DFT results

- NbRh₂Pd [P4/mmm, #123]: DFT-r2SCAN rigidity modulus 122 GPa, elastic modulus 315 GPa, Poisson ratio 0.29, theoretical density 11.4 g/cc, hydrostatic bulk modulus 254 GPa, universal anisotropy index (5G_V/GR + KV/KR − 6) 0.33
- PrSi [Pnma, #62]: DFT-r2SCAN elastic stiffness C11 140 GPa, elastic stiffness C12 54.2 GPa, elastic stiffness C13 48.9 GPa, elastic stiffness C22 150 GPa, elastic stiffness C23 33.1 GPa, elastic stiffness C33 152 GPa